Calculated properties

| Formula | Symmetry | Functional | Remark | Result |
|---|---|---|---|---|
| ScSbF6 | P42/mcm | r2SCAN+rVV10 | - | magnetic moment 0.00 μB/formula unit |
| hexagonal magnesium beryllium nitride MgBe5N4 | P6_3mc | PBE | - | magnetic moment per formula unit 0.00 μB |
| BaSrZr2O6 | Cmmm | r²SCAN | - | total spin moment 0.00 μB/formula unit |
| triclinic C22H24CuN14O6 | P-1 | r2SCAN+rVV10 | - | magnetic moment per formula unit 1.00 μB |
| Heusler AlTiCo2 | - | MS2 | in its own antiferromagnetic order | magnetic moment 0.00 μB/formula unit |
| cubic vanadium chromium iron silicide VCrFeSi | F-43m | BLYP | - | net magnetic moment 0.95 μB per formula unit |
| orthorhombic PrRh2Hg2Tl5 intermetallic | Amm2 | r2SCAN+rVV10 | 4f moments left out; the magnetic order is undecided | net magnetic moment per formula unit 0.44 μB |
| cubic HfCo3 intermetallic | Pm-3m | HSE06 | doubtful: the run may have ended in a false, metastable or unconverged electronic or spin state | total spin moment 3.09 μB per formula unit |